Computed values

Formula, Symmetry, System, Method, Remark, Result
monoclinic ZrO2, P21/c, Cl on O's site next to Hf on Zr's site, PBE0, -, (+/0) thermodynamic transition level above the valence band edge 5.26 eV; (0/-) thermodynamic transition level above the valence band edge 5.52 eV
B4 zinc oxide, -, substitutional Ag impurity at the Zn site paired with a substitutional In impurity at the Zn site, hybrid DFT (HSE06), -, (+/0) thermodynamic transition level above the valence band edge 0.78 eV; (+/0) thermodynamic transition level below the conduction band edge 1.75 eV
samarium cobalt scandium oxide (Sm₂CoScO₆), P2₁/c, O self-interstitial, hybrid DFT (HSE06), 4f levels left out, (0/2-) thermodynamic transition level above the valence band edge 3.10 eV; (0/2-) thermodynamic transition level below the conduction band edge 1.20 eV
C10H8Cl4O6Pb, C2/c, "N on O's site, site 8f at 0.12 0.09 0.71", DD-RSH-CAM, -, (+/0) thermodynamic transition level above the valence band edge 1.46 eV; (+/0) thermodynamic transition level below the conduction band edge 5.17 eV; (0/-) thermodynamic transition level above the valence band edge 3.22 eV; (0/-) thermodynamic transition level below the conduction band edge 3.41 eV
zinc vanadium nitride (Zn₂VN₃), Cmc2₁, substitutional Ni impurity at the Zn site, r²SCAN with HSE06 band edges, further charges may be stable, (+/0) thermodynamic transition level above the valence band edge 0.96 eV; (+/0) thermodynamic transition level below the conduction band edge 1.39 eV; (0/-) thermodynamic transition level above the valence band edge 2.07 eV; (0/-) thermodynamic transition level below the conduction band edge 0.27 eV
Rb₂MoO₂F₄, Ama2, missing O atom, r²SCAN with HSE06 band edges, further charges may be stable, (2+/+) thermodynamic transition level above the valence band edge 1.52 eV; (2+/+) thermodynamic transition level below the conduction band edge 3.59 eV; (+/0) thermodynamic transition level above the valence band edge 4.67 eV
stannite Cu2ZnSiS4, I-42m, Si vacancy, hybrid DFT (HSE06), -, (2+/+) thermodynamic transition level above the valence band edge 0.27 eV; (2+/+) thermodynamic transition level below the conduction band edge 2.27 eV; (-/2-) thermodynamic transition level above the valence band edge 1.21 eV; (-/2-) thermodynamic transition level below the conduction band edge 1.33 eV; (2-/3-) thermodynamic transition level above the valence band edge 1.63 eV; (2-/3-) thermodynamic transition level below the conduction band edge 0.91 eV
monoclinic hafnium oxide, -, substitutional C impurity at the O site paired with a substitutional Ca impurity at the Hf site, PBE0, -, (0/-) thermodynamic transition level above the valence band edge 3.84 eV; (-/3-) thermodynamic transition level above the valence band edge 4.14 eV; (3-/4-) thermodynamic transition level above the valence band edge 4.48 eV
magnesium tungsten oxide (Mg₃WO₆), R-3, "substitutional N impurity at the O site, site 18f at 0.02 0.19 0.89", r²SCAN with HSE06 band edges, further charges may be stable, (3+/2+) thermodynamic transition level above the valence band edge 0.80 eV; (3+/2+) thermodynamic transition level below the conduction band edge 4.00 eV; (2+/+) thermodynamic transition level above the valence band edge 1.79 eV; (2+/+) thermodynamic transition level below the conduction band edge 3.02 eV; (+/-) thermodynamic transition level above the valence band edge 1.85 eV; (+/-) thermodynamic transition level below the conduction band edge 2.95 eV
CZTS, Pmn2₁, missing Cu atom, hybrid DFT (HSE06), -, (0/-) thermodynamic transition level above the valence band edge 0.07 eV; (0/-) thermodynamic transition level below the conduction band edge 1.15 eV
trirutile lithium hexafluorogermanate, -, interstitial H, DD-RSH-CAM, -, (+/-) thermodynamic transition level above the valence band edge 9.72 eV; (+/-) thermodynamic transition level below the conduction band edge 3.96 eV
cubic Y2O3, Ia-3, "Li on Y's site, site 8a at 0 0 0", DD-RSH-CAM, -, (3+/2+) thermodynamic transition level above the valence band edge 1.59 eV; (3+/2+) thermodynamic transition level below the conduction band edge 5.47 eV; (2+/+) thermodynamic transition level above the valence band edge 2.13 eV; (2+/+) thermodynamic transition level below the conduction band edge 4.93 eV; (-/2-) thermodynamic transition level above the valence band edge 2.66 eV; (-/2-) thermodynamic transition level below the conduction band edge 4.40 eV
C16H6O8Pb2, C2/m, "F on O's site, site 8j at 0.2 0.19 0.79", hybrid DFT (HSE06), further charges may be stable, (+/-) thermodynamic transition level above the valence band edge 2.50 eV; (+/-) thermodynamic transition level below the conduction band edge 0.75 eV
Ca₂ZrTiSi₂O₁₀, P-1, substitutional P impurity at the Si site, r²SCAN with HSE06 band edges, further charges may be stable, (+/0) thermodynamic transition level above the valence band edge 3.85 eV; (+/0) thermodynamic transition level below the conduction band edge 1.17 eV
YAlO3, Pnma, Y vacancy, r²SCAN with HSE06 band edges, -, (2-/3-) thermodynamic transition level above the valence band edge 2.08 eV; (2-/3-) thermodynamic transition level below the conduction band edge 5.29 eV
tin telluride, Pnma, interstitial H, hybrid DFT (HSE06), further charges may be stable, (+/-) thermodynamic transition level above the valence band edge 0.42 eV; (+/-) thermodynamic transition level below the conduction band edge 0.05 eV